Simulation summary

According to r2SCAN+U, a (11-1)-oriented CuNbO3 surface (C2/m, No. 12) has a surface energy of 0.7 J/m². According to r2SCAN, Ir2NbSrTi (I-4m2, No. 119) has a field gradient Vzz (Sr) of 4.73 ×10²¹ V/m², a field gradient's asymmetry (Sr) of 0.00, a quadrupole coupling size (Sr) of 34.9 MHz, a highest NQR line (Sr) of 5.82 MHz, a field gradient Vzz (Ti) of 5.28 ×10²¹ V/m² and a field gradient's asymmetry (Ti) of 0.00. According to r2SCAN, SrMg4Au (Pmma) has an elastic constant (C44) of 31.4 GPa, an elastic constant (C55) of 20.2 GPa and an elastic constant (C66) of 39.6 GPa. At the r2SCAN level, PPd12Y4 (Im-3m, No. 229) shows a permittivity at 633 nm (ε1) of 9.2 and a permittivity at 633 nm (ε2) of 21. According to r2SCAN, V5Fe5Si6 (Amm2) has a computed band gap of 0.0 eV. At the r2SCAN level, O7OsPr3 (Cmcm, No. 63) shows a mean electron mass of 1.40 electron masses. At the HSE06 with spin–orbit coupling level, Ba3ScTe5 (P63/mcm, No. 193) shows a undoped carriers of each sign (300 K) of 1.6e+21 per cm³, a undoped carriers of each sign (600 K) of 1.6e+21 per cm³ and a undoped carriers of each sign (900 K) of 1.6e+21 per cm³. At the r2SCAN+rVV10 level, the (001) surface of Tl2CeP2S7 (P21/c) (ending in TlS over P) shows a moment within spheres of topmost atoms (Ce) of 0.97 μB. According to r2SCAN, TaCo2Ni (P4/mmm) has an elastic constant (C11) of 398 GPa, an elastic constant (C12) of 169 GPa, an elastic constant (C13) of 191 GPa, an elastic constant (C33) of 361 GPa, an elastic constant (C44) of 178 GPa and an elastic constant (C66) of 167 GPa. At the r2SCAN+U+rVV10 level, TiCl3 (C2/m) shows an exfoliation energy of 11.5 meV/Å², an exfoliation energy of 47 meV/atom, an exfoliation energy from a better stacking of 11.9 meV/Å² and a layer ionisation energy of 6.64 eV. According to PBEsol, SrCu4Ag (F-43m) has a lowest optical phonon at the zone centre (negative if imaginary) of 85.43 cm⁻¹, an electron-phonon coupling constant λ of 0.384 and an electrons' mean free path at 300 K of 9.081 nm. At the HSE06 level, As2BaO6 (P63/mcm, No. 193) shows a computed band gap of 5.4 eV. At the r2SCAN with spin–orbit coupling level, Br6CuMn (C2/m, No. 12) shows an orbital moments (spins along [−0.83 0 1], Cu) of 0.039 μB, an orbital moments (spins along [−0.83 0 1], Mn) of 0.045 μB, an orbital moments (spins along b, Cu) of 0.013 μB and an orbital moments (spins along b, Mn) of 0.046 μB. According to r2SCAN, stannite CuZn2InS4 (I-42m) has an electrons per atom (filled shells, In 5p) of 1.6, an electrons per atom (filled shells, S 3p) of 5.0 and a band centre from the valence band top (filled shells, S 3p) of -3.65 eV. According to r2SCAN, the (0001) surface of HfTiN2 (R-3m) (ending in half a plane of Ti over N) has a surface energy of 3.0 J/m². According to r2SCAN, the Mg–N complex (MgTi–NO) in anatase (titania) has a metastable transition level above valence band (+4/+3) of 0.46 eV, a metastable transition level above valence band (+3/+2) of 1.67 eV, a metastable transition level above valence band (+2/+1) of 1.63 eV, a metastable transition level above valence band (+1/0) of 1.49 eV, a metastable transition level above valence band (0/-1) of 2.06 eV and a metastable transition level above valence band (-1/-2) of 1.39 eV.